AsMg2N3 (Cmc21, orthorhombic) by r²SCAN's bands fitted to HSE06's (with spin-orbit coupling) → electronic band gap used (HSE06 hybrid functional, spin-orbit effects included) 4.14 eV
RhIrS3 (R-3), temperature: 600, bands: hse06, carriers: electrons, doping: 19 by r²SCAN's bands fitted to HSE06's (with spin-orbit coupling) → electronic band gap used (HSE06 hybrid functional, spin-orbit effects included) 1.57 eV
BiInTe (Pnma, orthorhombic), temperature: 600, bands: hse06, carriers: electrons, doping: 19 by r²SCAN's bands fitted to HSE06's (with spin-orbit coupling) → electronic band gap used (HSE06 hybrid functional, spin-orbit effects included) 0.25 eV
GeO4Si (P2/c, monoclinic), temperature: 300, bands: hse06, carriers: electrons, doping: 19 by r²SCAN's bands fitted to HSE06's (with spin-orbit coupling) → electronic band gap used (HSE06 hybrid functional, spin-orbit effects included) 5.47 eV
Cu2GaAlTe2S2 (C2) by r²SCAN's bands fitted to HSE06's (with spin-orbit coupling) → electronic band gap used (HSE06 hybrid functional, spin-orbit effects included) 1.51 eV
wurtzite aluminum antimonide, temperature: 900, bands: hse06, carriers: electrons, doping: 19 by r²SCAN's bands fitted to HSE06's (with spin-orbit coupling) → electronic band gap used (HSE06 hybrid functional, spin-orbit effects included) 1.39 eV
rhombohedral AgBiSe2 (R-3m) by r²SCAN's bands fitted to HSE06's (with spin-orbit coupling) → electronic band gap used (HSE06 hybrid functional, spin-orbit effects included) 0.41 eV
SnTe3Zr (Pnma, orthorhombic) by r²SCAN's bands fitted to HSE06's (with spin-orbit coupling) → electronic band gap used (HSE06 hybrid functional, spin-orbit effects included) 0.44 eV
Ga2GeN4Zn (I-42m, tetragonal) by r²SCAN's bands fitted to HSE06's (with spin-orbit coupling) → electronic band gap used (HSE06 hybrid functional, spin-orbit effects included) 3.00 eV
In2STe2 (Cc, monoclinic), temperature: 600, bands: hse06, carriers: electrons, doping: 19 by r²SCAN's bands fitted to HSE06's (with spin-orbit coupling) → electronic band gap used (HSE06 hybrid functional, spin-orbit effects included) 1.79 eV